Calculated properties

Formula	Space group	Case	Method	Remark	Result
CuPrSe₂	#14	-	r2SCAN meta-GGA	-	vibrational frequency with the highest IR intensity 161 cm⁻¹; integrated intensity of the strongest infrared absorption band 126 km/mol; summed IR intensity ΣI_IR 951 km/mol; max. polar LO freq. 214 cm⁻¹
amorphous C₀.₆₉H₀.₁₃Si₀.₁₁O₀.₀₇ (mass density 2.649 g cm⁻³)	-	-	r²SCAN+rVV10	a learned potential made the glass; this method failed its lab check; its conductivities tend to be low	κ at 300 K in the Allen-Feldman model 1.35 W/(m K); Dth at 300 K 0.668 mm²/s
P63/mmc AuSn(0001) on P63/mmc Sr(0001)	-	-	r²SCAN+rVV10	-	interface separation energy 2.84 J/m2; minimum interfacial distance 3.05 Å; contact potential across the interface 1.95 eV
Ir₃FeZr₂	#166	-	r2SCAN meta-GGA	-	4d-projected local density of states at the Fermi level per eV per zirconium atom 0.73; 3d-projected local density of states at the Fermi level per eV per iron atom 0.58; 5d-projected local density of states at the Fermi level per eV per iridium atom 0.50
ZrP₂O₆F₂	#164	biaxial ε∥ = +1%, (0001) plane	r²SCAN+D3(BJ)	-	lowest optical-branch frequency at the BZ center (negative for an imaginary mode) 42.72 cm⁻¹
PtRh₂Ba₈	#12	-	r²SCAN+rVV10	-	average Bader volume of Ba 47.5 Å^3; average Bader volume of Rh 42.0 Å^3; average Bader volume of Pt 45.4 Å^3
InIr₂Sc₃	#123	-	r2SCAN meta-GGA	-	N(EF) including spin-orbit coupling 0.32 per eV per atom
Re₂P deposited on 4H-SiC(0001)	-	-	r2SCAN meta-GGA	-	interfacial energy γ 1.73 J/m2
VO2F	Cc	-	r2SCAN meta-GGA	-	bulk modulus 30 GPa
Y3AlVS7	P63	-	r2SCAN meta-GGA	-	average vanadium spin moment with its induced spin polarisation included 2.82 Bohr magnetons
PuCl₃	-	Te-on-Cl substitution (Te_Cl) (2-fold site) in a sheet, 1/24 substitution	SOGGA	doubtful	total spin magnetic moment of the cell 39 Bohr magnetons
GdTe	Fm-3m	-	r²SCAN+rVV10	-	magnitude of the Gd spin magnetic moment with spin-orbit coupling 7.12 Bohr magnetons
ZnPt₆Hf	#123	-	r2SCAN meta-GGA	-	bulk modulus 241 GPa
LuO₂	#2	lattice parameters set to LaO₂ values	r2SCAN meta-GGA	doubtful: a control may not isolate what it is meant to, or may not be quite as described	near-Fermi-level density of states (DOS, window half-width ≈ 0.2 eV) 0.335 states/eV per atom
Ti₆O(0001)/TaN(112̄0) (P6̄m2) interface	-	-	r²SCAN+rVV10	-	interface separation energy 5.05 J/m2; minimum interfacial distance 2.23 Å; contact potential across the interface 0.04 eV
Ag₂Y₂CaO₅	#14	-	r2SCAN meta-GGA	-	formation enthalpy -2.6 eV/atom
ZrSi₂(021)/AlAs(110) interface	-	-	r²SCAN+rVV10	this method failed a lab check: work of separation	interface separation energy 1.15 J/m2
L12 Al₃Sc	-	n-type carriers	HSE06+SOC	-	S (600 K, doping 1e+18 cm⁻³) 2 uV/K; S (600 K, doping 1e+19 cm⁻³) 2 uV/K; S (600 K, doping 1e+20 cm⁻³) 2 uV/K; S (600 K, doping 1e+21 cm⁻³) 3 uV/K
Ag₂GeF₆	#14	-	r2SCAN meta-GGA	-	NN Ge–F separation 1.80 Å; NN Ag–F separation 2.44 Å
LiMgPtP	F-43m	-	r2SCAN meta-GGA	-	near-Fermi-level density of states (DOS, window half-width ≈ 0.2 eV) 0.115 states/eV per atom
ZnRhNiMg	#216	-	r2SCAN meta-GGA	-	plasma frequency ωp 5.41 eV; √⟨v_F²⟩ 5.90 ×10⁵ m/s; figure of merit ρ0λ 11.5 ×10⁻¹⁶ Ω m²
Ni₃P(110)/MgO(100) interface	-	-	r²SCAN+rVV10	-	minimum interfacial distance 2.17 Å; potential step due to the interface dipole 2.26 eV
Hf6IrAl2	P-62m	-	r2SCAN meta-GGA	-	unscreened intraband plasma energy 3.76 eV; lowest bare plasma energy over all polarisations 2.19 eV; ħω of the lowest plasmon 16.40 eV; opaque-surface solar absorptance α_sol 45 %; luminous transmittance T_lum for a 10 nm thin film 25 %; spectral extent of optical hyperbolicity 0.00 eV
MnTi₃C₂As₂	#156	-	r²SCAN+SOC	-	magnetocrystalline anisotropy constant -0.39 MJ/m³; magnetic anisotropy ΔE -0.25 meV per magnetic atom; spin-only magnetisation 0.23 T
WTmC₂	#62	(103) surface plane	r2SCAN meta-GGA	-	E_surf 2.1 J/m2
In₂AgSbTe₂	#36	n-type carriers	r²SCAN+SOC	The undoped crystal's own electrons and holes change the coefficient by 10 μV/K or more up to 10¹⁸ per cm³ at 600 K and up to 10¹⁹ at 900 K, and the second set's often at heavier doping and lower temperature too. Those values hang on the gap, and on giving electrons and holes the same relaxation time. r2SCAN usually makes a gap too narrow. HSE06 gives these bands a gap of 0.35 eV	max. power factor/τ (T = 300 K) 13 ×10¹⁰ W/(m K² s); max. power factor/τ (T = 600 K) 35 ×10¹⁰ W/(m K² s); max. power factor/τ (T = 900 K) 50 ×10¹⁰ W/(m K² s)
AlInMgO₄	#91	-	r2SCAN meta-GGA	-	EFG Vzz (Mg) 0.28 ×10²¹ V/m²; Mg-site field-gradient asymmetry parameter 0.26; Mg quadrupolar coupling constant CQ (absolute value) 1.35 MHz; max. NQR freq. (Mg) 0.400 MHz; EFG Vzz (In) -6.27 ×10²¹ V/m²; In-site field-gradient asymmetry parameter 0.33
chalcopyrite CdGeAs₂	-	Zn-on-Cd substitution (Zn_Cd), 1/10 substitution	DFT (PBEsol)	-	substitutional energy -0.2 eV
VTiLa₂S₆	#14	-	r²SCAN shifted to the HSE06 gap	-	refractive index at 589 nm nearly normal to the ab plane 0.99; real part of the refractive index for E ∥ b at 589 nm 1.86; n (λ = 589 nm, E at 3° to a) 2.17
PtY₆Sb₂	#189	-	r²SCAN+rVV10	metallic, and in good metals electrons carry most of the heat	B/G 1.83; speed of longitudinal sound waves 4.30 km/s; sound velocity vT (shear mode) 2.42 km/s; average elastic wave velocity vm 2.69 km/s; Debye characteristic temperature 267 K; minimum lattice thermal conductivity κ_min 0.56 W/(m K)
P63/mmc Sm(0001) on P-3m1 TiS2(0001)	-	-	r²SCAN+rVV10	this method failed a lab check: work of separation	interface separation energy 2.77 J/m2
Sn₃PdNi₂La₃	#189	-	r2SCAN meta-GGA	-	bulk modulus 85 GPa